Computed values

La8Ge3Te4S (R-3m) / r2SCAN+rVV10 / net magnetic moment 0.00 μB per formula unit
Cd(OH)2 (P31m) / r2SCAN+D3 / net moment per formula unit 0.00 μB
AlN (Fm-3m) / r2SCAN / net magnetic moment 0.00 μB/formula unit
WAs2O7 (P2_1) / r2SCAN+U / magnetic moment per formula unit 0.00 μB
Cr2S3 (R-3c) / LC-ωPBE / magnetic moment 6.0 μB per formula unit
VCo5Cu2 (I4/mmm) / r2SCAN (remark: doubtful; another spin order may be lower) / net moment 6.36 μB/formula unit
Y2ScPd (Pnma) / r2SCAN (remark: the magnetic order is undecided) / total spin moment per formula unit 0.47 μB
Cs3BiF6 (P2_1/c) / r2SCAN / magnetic moment per formula unit 0.00 μB
Cu5Fe (Cmmm) / WC (remark: another spin order may be lower) / net moment 2.75 μB/formula unit
LaAuAl (P-62m) / r2SCAN / total magnetic moment per formula unit 0.00 μB
BaGd2NiO5 (Immm) / BEEF-vdW (remark: other calculations of this phase find no net moment) / total spin moment 15.99 μB per formula unit
K2EuGeSe5 (P2_1/c) / r2SCAN+D4 / total spin moment 7.00 μB per formula unit